Simulation summary

Ti6RuSb2 [P-62m], 121Sb Mössbauer spectrum
functional: r²SCAN
isomer shift against InSb (Sb): 2.07 mm/s
quadrupole coupling (Sb): -2.60 mm/s
field gradient Vzz (Sb): 5.93 ×10²¹ V/m²
field gradient's asymmetry (Sb): 0.01

Nb8Ni2PdSb4 [I-42m, No. 121], 121Sb Mössbauer spectrum
functional: r²SCAN
isomer shift against InSb (Sb): 2.27 mm/s
quadrupole coupling (Sb): 1.70 mm/s
field gradient Vzz (Sb): -3.88 ×10²¹ V/m²
field gradient's asymmetry (Sb): 0.36